Calculated properties

At the r2SCAN+rVV10 level, Th3C5 (C2) shows an E_f of -0.39 eV atom⁻¹. According to DFT (r2SCAN), Lu3Ta2N6 (I4/mmm) has an E_f of -1.50 eV atom⁻¹. According to DFT (PBE), Cs2GeF6 (Fm-3m) has an E_f of -2.77 eV atom⁻¹. At the DFT (PBE) level, NaLiW2N2F8 (P-4m2) shows an E_f of -2.24 eV atom⁻¹.